Computed values

formula; space group; case; functional; remark; result
Pt substituting for Al at the Al(001)/Si(001) interface; -; impurity sheet density 1.69×10¹⁴ cm⁻²; r2SCAN; "an idealized interface; this method failed its lab check"; change in the conduction-band Schottky barrier with dopant segregation (doped − undoped) -0.02 eV
Na2YInI6; R3; neutral In-on-Na antisite (site 1 of 2), 30-atom cell; HSE06; -; "calculated widest gap in the density of states around E_F 2.893 eV; calculated HOMO-LUMO energy gap ΔE_HL 2.893 eV"